Crystal, System, Functional, Remark, Formation energy (charge +1) [eV]
amorphous Si₄₀N₄₀O₂₀, "Cl_N, site average at EF = Ev, μ values from the Cl₂ and N₂ molecules", HSE06, this method failed its lab check in oxides; a learned potential made the glass; a lower structure may be missing; the carrier often lies away from the defect, 1.79